Simulation summary

According to r2SCAN, NiGa2Al2O8 (C2/m, no. 12) (no spin) has a ρ of 5.04 g cm⁻³ and an atomization energy per atom of 5.35 eV per atom.

According to r2SCAN, CuZnSb (F-43m, no. 216) has a ρ of 7.51 g cm⁻³, an atomization energy per atom of 2.67 eV per atom and a DOS(EF) of 0.254 per eV per atom.

At the r2SCAN level, InZr3N2 (P63/mmc) shows a ρ of 7.39 g cm⁻³, an energy above the lowest-energy combination of other phases of 26 meV per atom, an atomization energy per atom of 6.28 eV per atom and a DOS(EF) of 0.48 per eV per atom.

According to r²SCAN+rVV10, Au6AlP3 (P-1, no. 2) has a ρ of 12.02 g cm⁻³, an energy above the lowest-energy combination of other phases of 65 meV per atom, an atomization energy per atom of 3.86 eV per atom and a DOS(EF) of 0.19 per eV per atom.

According to r2SCAN, Li2Cu9NiGa4S16 (I-42m, no. 121) has a ρ of 4.10 g cm⁻³, an energy above the lowest-energy combination of other phases of 46 meV per atom, an atomization energy per atom of 3.77 eV per atom and a DOS(EF) of 0.71 per eV per atom.

According to r²SCAN+rVV10, melt-quenched amorphous Ge14Sb20Se50S16 (at.%) (remark: a learned potential made the glass) has a mass density of 4.42 g cm⁻³.

At the r²SCAN+rVV10 level, melt-quenched amorphous (Al2O3)0.252(Nb2O5)0.073(TeO2)0.675 (remark: a learned potential made the glass) shows a mass density of 4.69 g cm⁻³.

According to r2SCAN, Ir2Au3 (R-3m, no. 166) has a ρ of 20.03 g cm⁻³, an energy above the lowest-energy combination of other phases of 163 meV per atom, an atomization energy per atom of 4.74 eV per atom and a DOS(EF) of 0.68 per eV per atom.